Computed values

Au<sub>2</sub>RbCs<sub>3</sub>As<sub>2</sub> (Pm) was studied in r2SCAN+rVV10, where its hole mass (at 3° from [10−1]) equals 0.96 m_e, its hole mass (along b) equals 1.7 m_e and its hole mass (along [101]) equals 3.0 m_e.
Within hybrid DFT (HSE06), AlGa<sub>3</sub>La(100) surface (I4mm) (11.2 Å slab) is found to have a work function of 3.79 eV.
GdAlO3 perovskite (Pnma) was studied in DFT (r2SCAN), where its thermal pressure at 300 K (a) equals 2.8 MPa/K, its thermal pressure at 300 K (b) equals 4.5 MPa/K and its thermal pressure at 300 K (c) equals 5.0 MPa/K.
A neutral P vacancy defect in Na<sub>4</sub>CP<sub>2</sub>O<sub>7</sub>·2H<sub>2</sub>O (P-4) (under phosphorus-rich conditions) was studied in r2SCAN+rVV10, where its unrelaxed formation energy equals 14.24 eV and its change of net moment equals 1 μB.